Simulation summary

cuprous sulfate (Fddd) was studied in r²SCAN+rVV10 and r²SCAN, where its strongest Raman line equals 996 cm-1, its strongest Raman line percent of area equals 30, its strongest Raman line efficiency equals 320 ×10⁻⁹ per cm per sr, its total Raman efficiency equals 1000 ×10⁻⁹ per cm per sr and its mean electronic permittivity equals 3.76.